Simulation summary

We ran LC-ωPBE on cubic Hf3N4 ([110] axis strained uniaxially by +1.5%) and found that its calculated smallest direct gap is 6.747 eV. In the lab, unstrained Hf3N4 (cubic (c-Hf3N4), I-43d) shows a band gap of 1.8 eV.
We ran r²SCAN+U on CsBa2PuO6 (P21/c) and found that its nearest-neighbour bond length d(Pu–O) is 1.99 Å, its nearest-neighbour bond length d(Ba–O) is 2.64 Å and its nearest-neighbour bond length d(Cs–O) is 2.81 Å.
When the Pd3Se2 (11-20) surface (R32) (terminated by 2 Se, with 2 Pd beneath) is calculated with r2SCAN meta-GGA, the work function φ is 5.47 eV.
When CsTlMgSnO4 (R3) is calculated with r2SCAN meta-GGA, the crystallographic density Dx is 5.96 g/cm3, the formation energy with respect to competing phases is 92 meV atom⁻¹ and the crystal binding energy relative to isolated atoms is 4.19 eV/atom.
When conduction electrons in Zr2Ni2AlSb (I-42d) is calculated with r²SCAN with spin–orbit coupling (remark: The undoped crystal's own electrons and holes change the coefficient by 10 μV/K or more up to 10¹⁸ per cm³ at 600 K and up to 10¹⁹ at 900 K, and the second set's often at heavier doping and lower temperature too. Those values hang on the gap, and on giving electrons and holes the same relaxation time. HSE06 gives these bands a gap of 0.71 eV), the thermopower at 300 K for a doping level of 1e+18 cm⁻³ is -574 uV/K, the thermopower at 300 K for a doping level of 1e+19 cm⁻³ is -377 uV/K, the thermopower at 300 K for a doping level of 1e+20 cm⁻³ is -190 uV/K and the thermopower at 300 K for a doping level of 1e+21 cm⁻³ is -50 uV/K.
When Fm-3m CoSi2(110) on Pnma YCrO3(100) is calculated with r²SCAN+rVV10 (remark: this method failed a lab check: work of separation), the work of separation is 2.09 J/m2.
When YScTeO6 (P-31c) is calculated with r2SCAN meta-GGA, the rate of change of the band gap with pressure is 28.3 meV/GPa, the calculated hydrostatic deformation potential of the gap (dE_g/dlnV) is -4.08 eV, the calculated change in the smallest direct energy gap per unit volumetric strain is -4.08 eV and the modulus of hydrostatic compression is 144 GPa.
When the V_Bi defect in pyrochlore Bi2Pt2O7 (chemical potentials set by the host's decomposition products) is calculated with r²SCAN with HSE06 band edges, the defect formation energy at mid-gap is 0.84 eV.